DFT results

Formula; Symmetry; System; Functional; Result; expt.
MoWGe2Si2; C2/m; -; PBEsol; "lowest optical phonon at the zone centre (negative if imaginary) 133.4 cm⁻¹; electron-phonon coupling constant λ 0.123; electrons' mean free path at 300 K 23.27 nm"; -
NiSiGe; Pmn2₁; -; r²SCAN; lowest optical phonon at the zone centre (negative if imaginary) 62.09 cm⁻¹; -
zincblende zinc monoxide; -; [001], [110] shear strain component = +3.38%; PBEsol; "lowest optical phonon at the zone centre (negative if imaginary) 382.4 cm⁻¹; mean lattice thermal conductivity at 300 K 52.77 W/(m K); mean lattice thermal conductivity at 300 K with a single isotope of each element 58.99 W/(m K)"; unstrained ZnO (hexagonal, P63mc): thermal conductivity 54 W/(m K) (300 K, mean over crystal axes)
CsKIn₂Pb₂; P4mm; -; MACE-MPA-0 (machine-learned potential); lowest optical phonon at the zone centre (negative if imaginary) 36.68 cm⁻¹; -
MgY₂ScAs; P4/mmm; -; HSE06; lowest optical phonon at the zone centre (negative if imaginary) 72.64 cm⁻¹; -
Hg₄ZnSe₂Te₃; R3m; -2% (112̄0) biaxial strain; PET-OMat-S+D3(BJ) (machine-learned potential); lowest optical phonon at the zone centre (negative if imaginary) 11.56 cm⁻¹; -
ThSiSe; I4/mmm; [110], [001] shear strain component = +1.5%; PET-MAD-S 1.6 (machine-learned potential); lowest optical phonon at the zone centre (negative if imaginary) -90.95 cm⁻¹; -
BaSrSn₂S₄; P2/m; keeping the BaSrSn₂Se₄ lattice; r²SCAN; "lowest optical phonon at the zone centre (negative if imaginary) -93.90 cm⁻¹; mean electronic relative permittivity 7.028; long-wavelength refractive index (mean over directions) 2.651"; -
InAlS₃; C2/m; -; rVV10; lowest optical phonon at the zone centre (negative if imaginary) 47.30 cm⁻¹; -
ordered MgZr₀.₅Ti₀.₅; P4mm; -; PBEsol; "lowest optical phonon at the zone centre (negative if imaginary) 119.8 cm⁻¹; resistivity from phonons at 300 K (in the basal plane) 23.05 μΩ cm; resistivity from phonons at 300 K (along c) 42.44 μΩ cm; electron-phonon coupling constant λ 0.361; electrons' mean free path at 300 K 8.460 nm"; -
HfSnS2; R-3m; -; SOGGA; lowest optical phonon at the zone centre (negative if imaginary) 25.24 cm⁻¹; -
3R-niobium(IV) sulfide; -; [112̄0], [0001] shear strain component = +3%; HSE06+D3(BJ); lowest optical phonon at the zone centre (negative if imaginary) 235.0 cm⁻¹; -
L21 UNi₂In; -; (001) biaxial strain, ε∥ = +3.6%, ε⊥ = 0; r²SCAN; lowest optical phonon at the zone centre (negative if imaginary) -78.08 cm⁻¹; -
ordered AlP₀.₆₂₅Sb₀.₃₇₅; Pm; +2.25% (010) biaxial strain; HSE06; lowest optical phonon at the zone centre (negative if imaginary) 52.57 cm⁻¹; -
LiAgIn₂; Fm3̄m; -; MACE-MPA-0 (machine-learned potential); lowest optical phonon at the zone centre (negative if imaginary) 85.28 cm⁻¹; -
LaRuGe₂; R3̄m; keeping the LaNiGe₂ lattice; r²SCAN; lowest optical phonon at the zone centre (negative if imaginary) 101.8 cm⁻¹; -
Heusler TiFe₂Sn; -; [001], [110] shear strain component = +1.8%; r²SCAN; lowest optical phonon at the zone centre (negative if imaginary) 235.8 cm⁻¹; -
W₂P; I4/mcm; keeping the W₂B lattice; PBEsol; lowest optical phonon at the zone centre (negative if imaginary) 153.9 cm⁻¹; -
Hf₆SnBi₂; P6̄2m; -; HSE06; lowest optical phonon at the zone centre (negative if imaginary) 59.15 cm⁻¹; -
ordered Ge₀.₂₅Si₀.₇₅C; P4̄m2; uniaxial [001] strain of -1.5%; PBEsol; "lowest optical phonon at the zone centre (negative if imaginary) 207.8 cm⁻¹; mean electronic relative permittivity 7.305; long-wavelength refractive index (mean over directions) 2.703"; -
copper aluminium ditelluride; R3m; uniaxial [11̄00] strain of +1.5%; PET-OMAD-S (machine-learned potential); lowest optical phonon at the zone centre (negative if imaginary) 37.00 cm⁻¹; -
CaSr₂As₂; P3̄m1; -; LDA; lowest optical phonon at the zone centre (negative if imaginary) 90.18 cm⁻¹; -
LiZrPtGa; F4̄3m; +3% (001) biaxial strain; PBEsol; lowest optical phonon at the zone centre (negative if imaginary) 144.7 cm⁻¹; -
Co₂AlGe₂; P3̄m1; -2% (0001) biaxial strain; PBEsol; lowest optical phonon at the zone centre (negative if imaginary) 158.6 cm⁻¹; -